DFT results

Calculations on Ga$_{2}$CrMoO$_{6}$ (C2/c, no. 15) with r2SCAN+U yield a Ga–O nearest-neighbor distance of 1.82 Å, a Cr–O nearest-neighbor distance of 1.95 Å and a Mo–O nearest-neighbor distance of 2.12 Å. With r2SCAN with HSE06 band edges, we obtain for F on O's site in Ag2InGaO4 (P-3m1) (site 2d at 1/3 2/3 0.42) a (+/0) thermodynamic transition level above the valence band edge of 1.70 eV and a donor ionization energy (+/0) of 0.05 eV. With r2SCAN with HSE06 band edges, we obtain for an O antisite on the F site in BaZn(BO$_{3}$)F (P-6, no. 174) a no. of unpaired e⁻ (charge +1) of 0.00, a no. of unpaired e⁻ (charge 0) of 1 and a no. of unpaired e⁻ (charge -1) of 0.00. Calculations on the (1 0 1) face of Ca$_{5}$MnO$_{6}$ (C2/m, no. 12) (Ca$_{5}$MnO$_{6}$ termination above Ca$_{5}$MnO$_{6}$, from the bulk band edges) with r2SCAN+U yield a conduction band minimum below the vacuum level of 0.2 eV. With r2SCAN+rVV10, we obtain for CmSI (R-3m, no. 166) a convex hull distance ΔE$_{hull}$ of 0.0 meV per atom, an E$_{coh}$ of 4.85 eV atom⁻¹, a crystallographic density D$_{x}$ of 6.91 g/cm³, a total magnetization of 0.00 μB per formula unit and an energy of formation including the spin-orbit interaction of -1.930 eV atom⁻¹. With MACE-MPA-0 (machine-learned potential), we obtain for RhSn$_{2}$ (Fm-3m, no. 225) (remark: without LO-TO splitting) a top zone-centre optical mode of 145 cm⁻¹. Calculations on the (3 1 -1) face of Ba$_{2}$LaMoO$_{6}$ (C2/m, no. 12) (O termination above O and O, from the bulk band edges) with HSE06 yield a surface ionization potential of 4.0 eV. With r2SCAN with HSE06 band edges, we obtain for a F antisite on the N site in Sr$_{2}$BN$_{2}$F (Pnma, no. 62) (multiplicity 4, Wyckoff letter c, fractional position 0.32, 0.25, 0.73) (remark: further charges may be stable) a 0–0 transition energy for electron capture starting from charge state +2 of 2.77 eV, a Franck–Condon shift for electron capture at charge +2 of 2.03 eV, a mean phonon energy ħω for electron capture at q = +2 of 32 meV, a S (Huang–Rhys, lower bound) for e⁻ capture at q = +2 of 63.8 and a classical NMP barrier (e⁻ capture, initial charge state +2) of 0.07 eV. With r²SCAN, we obtain for Tb$_{4}$YN$_{3}$ (P6$_{3}$/mmc, no. 194) a crystallographic density D$_{x}$ of 8.15 g/cm³, a signed distance to the hull of all other phases (positive above) of 23 meV per atom and a density of states at the Fermi level of 0.22 per eV per atom. With r2SCAN with spin–orbit coupling, we obtain for ordered Cs$_{0.5}$Rb$_{0.5}$TlTe (P-3m1, no. 164) a valence-band spin-splitting energy of 0.00 meV, an α (VB spin splitting) of 0.00 eV Å, a spin splitting Δ$_{CB}$ of 0.00 meV and a CB spin-splitting coefficient α of 0.00 eV Å. With r2SCAN+rVV10, we obtain for the (10-11) face of BaCa$_{2}$Te$_{3}$ (P-3m1, no. 164) (a half layer of Ba termination above Te) a vertical relaxation of surface barium (negative towards the centre of the slab) of 0.16 Å. Calculations on ScTi$_{2}$InC (P4/mmm, no. 123) with r²SCAN yield an enthalpy of formation of -0.7 eV atom⁻¹. With r²SCAN, we obtain for TiNbRu$_{2}$Co$_{2}$ (Imm2, no. 44) (+1.5% (010) biaxial strain) a lattice parameter a of 4.844 Å, a unit cell dimension b of 4.914 Å, a lattice constant c of 7.026 Å, a crystallographic density D$_{x}$ of 9.149 g/cm³, a mean nearest-neighbour (NN) spacing of 2.570 Å and a d$_{min}$(Ti–first shell) of 2.838 Å. With r²SCAN, we obtain for Dy$_{2}$Nb$_{3}$Si$_{4}$ (Pnma, no. 62) (elements: metals) a lowest energy change on exchanging the positions of two dissimilar atoms of 1.98 eV. Calculations on K$_{3}$Au$_{3}$As$_{2}$ (R-3m, no. 166) with r2SCAN+rVV10 yield an enthalpy of formation of -0.5 eV atom⁻¹. With r2SCAN+rVV10, we obtain for Ca$_{7}$SeCl$_{12}$ (R-3, no. 148) a mean Bader charge on calcium atoms of 1.59 e, a mean Bader charge on selenium atoms of -1.45 e and a mean Bader charge on chlorine atoms of -0.80 e.